Simulation summary

Compound; Method; Cell volume V (56 atoms) [Å³]
γ-Ge₃N₄; DFT (PBEsol); 557.7